We ran r2SCAN+rVV10 on inverse spinel zinc orthostannate (space group P4122, tetragonal) and found that its unit cell volume (28 atoms) is 321.2 Å³.